We ran r2SCAN+rVV10 on amorphous Si48N47H5 at 2.860 g/cm³ (remark: a learned potential made the glass) and found that its vibrational entropy S_vib at 300 K is 1.30 k_B per atom and its ZPE is 109 meV atom⁻¹.
When Au12Mg3Sc (space group No. 123) is calculated with r2SCAN meta-GGA, the energy above hull (E_hull) is 57 meV atom⁻¹, the cohesion energy is 3.56 eV atom⁻¹, the N(EF) is 0.34 per eV per atom, the unrenormalized Sommerfeld coefficient γ0 is 13.0 mJ/(mol K²), the crystal density is 14.67 g/cm3 and the heat of formation with spin-orbit effects included is -0.432 eV atom⁻¹.
We ran r2SCAN meta-GGA on CrGePO (space group P4/nmm) and found that its energy above hull (E_hull) is 459 meV atom⁻¹, its cohesion energy is 4.07 eV atom⁻¹, its N(EF) is 0.16 per eV per atom, its unrenormalized Sommerfeld coefficient γ0 is 1.52 mJ/(mol K²) and its crystal density is 4.12 g/cm3.
In the lab, NbB2 (P6/mmm) shows a standard entropy of 37.7 J/(mol K) (298 K). When AlB2-type NbB2 (space group No. 191) is calculated with r2SCAN meta-GGA, the vibrational entropy at 50 K is 1.2 J/(mol K), the vibrational entropy at 100 K is 7.2 J/(mol K), the vibrational entropy at 200 K is 23.7 J/(mol K), the vibrational entropy at 298 K is 40.5 J/(mol K), the vibrational entropy at 600 K is 81.3 J/(mol K) and the vibrational entropy at 1000 K is 116.7 J/(mol K).
We ran r2SCAN meta-GGA on IrLa6O12 (space group No. 148) and found that its vibrational entropy at 50 K is 38 J/(mol K), its vibrational entropy at 100 K is 127 J/(mol K), its vibrational entropy at 200 K is 310 J/(mol K), its vibrational entropy at 298 K is 456 J/(mol K), its vibrational entropy at 600 K is 756 J/(mol K) and its vibrational entropy at 1000 K is 992 J/(mol K).
When MoW3Se4S4 (space group No. 187) is calculated with r2SCAN+rVV10, the vibrational entropy at 50 K is 23 J/(mol K), the vibrational entropy at 100 K is 84 J/(mol K), the vibrational entropy at 200 K is 211 J/(mol K), the vibrational entropy at 298 K is 311 J/(mol K), the vibrational entropy at 600 K is 506 J/(mol K) and the vibrational entropy at 1000 K is 656 J/(mol K).
When SnGa2In9 (space group No. 123) is calculated with r2SCAN meta-GGA, the cohesion energy is 2.48 eV atom⁻¹, the N(EF) is 0.43 per eV per atom, the unrenormalized Sommerfeld coefficient γ0 is 12.2 mJ/(mol K²), the crystal density is 7.13 g/cm3 and the heat of formation with spin-orbit effects included is 0.061 eV atom⁻¹.
We ran r2SCAN meta-GGA on IrRhP (space group No. 216) and found that its energy above hull (E_hull) is 0.0 meV atom⁻¹, its cohesion energy is 5.98 eV atom⁻¹, its N(EF) is 0.27 per eV per atom, its unrenormalized Sommerfeld coefficient γ0 is 1.92 mJ/(mol K²), its crystal density is 12.84 g/cm3 and its heat of formation with spin-orbit effects included is -0.647 eV atom⁻¹.
We ran r2SCAN meta-GGA on ScTa4C4 (space group I4/m) and found that its energy above hull (E_hull) is 0.0 meV atom⁻¹, its cohesion energy is 8.15 eV atom⁻¹, its N(EF) is 0.18 per eV per atom, its unrenormalized Sommerfeld coefficient γ0 is 3.87 mJ/(mol K²), its crystal density is 12.03 g/cm3 and its heat of formation with spin-orbit effects included is -0.783 eV atom⁻¹.
When Bi2Nb3S6 (space group P63/mcm) is calculated with r2SCAN meta-GGA, the vibrational entropy at 50 K is 41 J/(mol K), the vibrational entropy at 100 K is 106 J/(mol K), the vibrational entropy at 200 K is 227 J/(mol K), the vibrational entropy at 298 K is 318 J/(mol K), the vibrational entropy at 600 K is 497 J/(mol K) and the vibrational entropy at 1000 K is 635 J/(mol K).
We ran PBEsol+DMFT on CrTa (space group No. 221) and found that its γel is 6.396 mJ/(mol K²).
When Pd3Sn with Al on 1 of 5 Sn sites is calculated with r2SCAN meta-GGA, the reaction volume change ΔV/V0 (elements → compound) is -10.15 %, the formation energy is -0.5481 eV/atom and the formation energy relative to competing phases is 0.0162 eV/atom.
We ran r2SCAN meta-GGA on InPdTiMg (space group No. 99) and found that its energy above hull (E_hull) is 66 meV atom⁻¹, its cohesion energy is 3.65 eV atom⁻¹, its N(EF) is 0.58 per eV per atom, its unrenormalized Sommerfeld coefficient γ0 is 5.44 mJ/(mol K²) and its crystal density is 6.70 g/cm3.
We ran r2SCAN meta-GGA on HgAg2K3F9 (space group No. 12) and found that its energy above hull (E_hull) is 27 meV atom⁻¹, its cohesion energy is 3.17 eV atom⁻¹, its N(EF) is 0.09 per eV per atom, its unrenormalized Sommerfeld coefficient γ0 is 3.0 mJ/(mol K²), its crystal density is 4.70 g/cm3 and its heat of formation with spin-orbit effects included is -2.060 eV atom⁻¹.
When amorphous Co63Nb20Ta10Fe7 is calculated with r2SCAN meta-GGA (remark: a learned potential made the glass; some cells are partly ordered), the vibrational entropy S_vib at 300 K is 3.87 k_B per atom and the ZPE is 33.0 meV atom⁻¹.
We ran r2SCAN+U on delafossite CrAgO2 and found that its vibrational entropy at 50 K is 6.8 J/(mol K), its vibrational entropy at 100 K is 21.6 J/(mol K), its vibrational entropy at 200 K is 52.4 J/(mol K), its vibrational entropy at 298 K is 79.6 J/(mol K), its vibrational entropy at 600 K is 139.6 J/(mol K) and its vibrational entropy at 1000 K is 188.0 J/(mol K).
We ran r2SCAN+rVV10 on Sn4PdS3 (space group No. 6) and found that its energy above hull (E_hull) is 87 meV atom⁻¹, its cohesion energy is 3.88 eV atom⁻¹, its N(EF) is 0.16 per eV per atom, its unrenormalized Sommerfeld coefficient γ0 is 2.96 mJ/(mol K²), its crystal density is 6.16 g/cm3 and its heat of formation with spin-orbit effects included is -0.428 eV atom⁻¹.
We ran PBEsol+DMFT on the (100) surface of Fe2GdB2 (space group No. 139) (3.6-Å-thick slab) and found that its γel is 78.95 mJ/(mol K²).
We ran r2SCAN meta-GGA on Cr2GaNaO8 (space group No. 12) and found that its constant-volume heat capacity at 50 K is 38 J/(mol K), its constant-volume heat capacity at 100 K is 98 J/(mol K), its constant-volume heat capacity at 200 K is 175 J/(mol K), its constant-volume heat capacity at 298 K is 216 J/(mol K), its constant-volume heat capacity at 600 K is 269 J/(mol K) and its constant-volume heat capacity at 1000 K is 287 J/(mol K).
We ran r2SCAN meta-GGA on SnGa2Ta5 (space group No. 69) and found that its energy above hull (E_hull) is 16 meV atom⁻¹, its cohesion energy is 6.33 eV atom⁻¹, its N(EF) is 0.61 per eV per atom, its unrenormalized Sommerfeld coefficient γ0 is 11.60 mJ/(mol K²), its crystal density is 13.91 g/cm3 and its heat of formation with spin-orbit effects included is -0.252 eV atom⁻¹.
In experiments on Mo5Si3 (I4/mcm), the standard entropy is 49.556 cal/(mol K) (298 K). When tetragonal Mo5Si3 (space group No. 140) is calculated with r2SCAN meta-GGA, the vibrational entropy at 50 K is 8.0 J/(mol K), the vibrational entropy at 100 K is 46.4 J/(mol K), the vibrational entropy at 200 K is 131.2 J/(mol K), the vibrational entropy at 298 K is 196.8 J/(mol K), the vibrational entropy at 600 K is 327.2 J/(mol K) and the vibrational entropy at 1000 K is 426.4 J/(mol K).
We ran PBEsol+DMFT on Sn2Co2AgNi3 (space group No. 6) and found that its γel is 41.560 mJ/(mol K²).
When Co3LaSi2 (space group No. 191) is calculated with r2SCAN meta-GGA, the energy above hull (E_hull) is 73 meV atom⁻¹, the cohesion energy is 5.05 eV atom⁻¹, the N(EF) is 0.34 per eV per atom, the unrenormalized Sommerfeld coefficient γ0 is 4.80 mJ/(mol K²) and the crystal density is 7.22 g/cm3.
When ZrNbTe4 (space group P2/m) is calculated with r2SCAN+rVV10, the energy above hull (E_hull) is 45 meV atom⁻¹, the cohesion energy is 4.55 eV atom⁻¹, the N(EF) is 0.54 per eV per atom, the unrenormalized Sommerfeld coefficient γ0 is 7.62 mJ/(mol K²), the crystal density is 6.70 g/cm3 and the heat of formation with spin-orbit effects included is -0.753 eV atom⁻¹.